Simulation summary

LaMg2AuIn in I4mm by r²SCAN => reflectance (450 nm) 53 %, reflectance (550 nm) 61 %, reflectance (633 nm) 62 %, reflectance (650 nm) 63 %
Ag4TeS in C2/c by r²SCAN => reflectance (450 nm) 30 %, reflectance (550 nm) 33 %, reflectance (633 nm) 34 %, reflectance (650 nm) 34 %
stage-1 KC8 by r²SCAN => reflectance (450 nm) 2 %, reflectance (550 nm) 50 %, reflectance (633 nm) 58 %, reflectance (650 nm) 59 %
Mg2AlSn in P2_1/m by r²SCAN => reflectance (450 nm) 72 %, reflectance (550 nm) 67 %, reflectance (633 nm) 62 %, reflectance (650 nm) 60 %
CaCo2RhSi2 in Imma by r²SCAN => reflectance (450 nm) 44 %, reflectance (550 nm) 48 %, reflectance (633 nm) 51 %, reflectance (650 nm) 52 %
Sr2Pd5Cu2Sb in P4/mbm by r²SCAN => reflectance (450 nm) 51 %, reflectance (550 nm) 55 %, reflectance (633 nm) 56 %, reflectance (650 nm) 56 %
SrCaIr2N2 in P-4m2 by r²SCAN => reflectance (450 nm) 48 %, reflectance (550 nm) 34 %, reflectance (633 nm) 60 %, reflectance (650 nm) 61 %
CuPtSe3 in C2/m by r²SCAN => reflectance (450 nm) 51 %, reflectance (550 nm) 48 %, reflectance (633 nm) 47 %, reflectance (650 nm) 47 %
BaPdAuBi2 in P2_1/m by r²SCAN+rVV10 => reflectance (450 nm) 46 %, reflectance (550 nm) 45 %, reflectance (633 nm) 48 %, reflectance (650 nm) 48 %
La2Au3Zn4Sn in P-4m2 by r²SCAN => reflectance (450 nm) 51 %, reflectance (550 nm) 58 %, reflectance (633 nm) 60 %, reflectance (650 nm) 62 %
Y3Rh2Ir7 in R-3m by r²SCAN => reflectance (450 nm) 58 %, reflectance (550 nm) 65 %, reflectance (633 nm) 65 %, reflectance (650 nm) 65 %
Mg6PtAu5 in Immm by r²SCAN => reflectance (450 nm) 84 %, reflectance (550 nm) 86 %, reflectance (633 nm) 85 %, reflectance (650 nm) 85 %
Y5ZnAl4 in P4/mmm by r²SCAN => reflectance (450 nm) 57 %, reflectance (550 nm) 60 %, reflectance (633 nm) 62 %, reflectance (650 nm) 61 %
CaPd4In6 in P-6m2 by r²SCAN => reflectance (450 nm) 55 %, reflectance (550 nm) 69 %, reflectance (633 nm) 74 %, reflectance (650 nm) 74 %
Y3Au3Al8 in C2/m by r²SCAN => reflectance (450 nm) 56 %, reflectance (550 nm) 57 %, reflectance (633 nm) 57 %, reflectance (650 nm) 57 %
ThRu2SiC in Cmcm by r²SCAN => reflectance (450 nm) 51 %, reflectance (550 nm) 49 %, reflectance (633 nm) 49 %, reflectance (650 nm) 49 %